First-principles data

formula; symmetry; measured; theory; result
inverse spinel Zn2SnO4; P4122; Zn2SnO4 (Fd-3m): refractive index 2; DFT-r2SCAN; "refractive indices for light polarised (across c) 2.022; refractive indices for light polarised (along c) 2.021"
ordered In0.125Ga0.875N; Cm; -; DFT-r2SCAN; "refractive indices for light polarised (along b) 2.375; refractive indices for light polarised (at θ = 4° from z and φ = 180° from x) 2.376; refractive indices for light polarised (at θ = 86° from z and φ = 0° from x) 2.410"
ZnSnAsP; I212121; -; DFT-r2SCAN; "refractive indices for light polarised (along a) 3.452; refractive indices for light polarised (along b) 3.460; refractive indices for light polarised (along c) 3.455"
silver scandium chromium oxide AgScCr2O8; I-4m2; -; DFT-r2SCAN; "refractive indices for light polarised (across c) 2.370; refractive indices for light polarised (along c) 2.471"
strontium lanthanum tantalum nitride Sr2LaTaN4; Pmn21; -; DFT-r2SCAN; "refractive indices for light polarised (along a) 2.361; refractive indices for light polarised (along b) 2.228; refractive indices for light polarised (along c) 2.331"
CsTaB2O6; Pmn21; -; DFT-r2SCAN; "refractive indices for light polarised (along a) 1.778; refractive indices for light polarised (along b) 1.797; refractive indices for light polarised (along c) 1.800"